Computed values

r2SCAN with HSE06's shift run on amorphous Si81Zr12B7 oxynitride with 6% N (remark: a learned potential made the glass) finished: computed Tauc band gap = 5.816 eV, RI at 633 nm = 1.558
r2SCAN run on AuCuLu2 [Fm-3m], constrained to the Y2CuAu lattice finished: lowest zone-centre optic mode frequency (negative when imaginary) = 52.66 1/cm
r2SCAN+U run on (100) Ni2O7V2 surface [P21/c], O-terminated, with O beneath finished: computed surface band gap = 2.39 eV
r2SCAN run on BaZnF4 [Cmc21], self-trapped electron finished: polaron stabilization energy = 0.46 eV, energy level below the conduction band minimum = 2.93 eV, lattice distortion energy = 2.47 eV, hopping barrier = 0.45 eV
r2SCAN run on AuIn3Mg3Ni2 [P-62m] finished: Ni 3d partial density of states at the Fermi level per eV per Ni atom = 0.34, Au 5d partial density of states at the Fermi level per eV per Au atom = 0.033, In 5s partial density of states at the Fermi level per eV per In atom = 0.045, In 5p partial density of states at the Fermi level per eV per In atom = 0.33
r2SCAN run on AgCuLi2S2 [Ibam] finished: a-axis hole effective mass = 0.88 m_0, hole effective mass along the c axis = 0.98 m_0, m*h,b = 1.3 m_0
r2SCAN+U+rVV10 run on Cl6MnNaRb3 [R-3m] finished: Bader volume averaged over Rb sites = 28.6 Å3, Bader volume averaged over Na sites = 8.9 Å3, Bader volume averaged over Mn sites = 11.4 Å3, Bader volume averaged over Cl sites = 35.0 Å3
r2SCAN+rVV10 run on C9H6DyN3O7 [P-1] finished: effective mass of holes in a direction inclined at 22° to [101] = 4.5 m_0, effective mass of holes in a direction inclined at 12° to [110] = 15 m_0, effective mass of holes in a direction inclined at 16° to [1−1−1] = 38 m_0